crystal; symmetry; theory; cell volume V [Å³]; number of formula units Z; volume per atom [Å³]
Ti₂Ni; Fmmm; EAM (force field); 184.3; 4; 15.36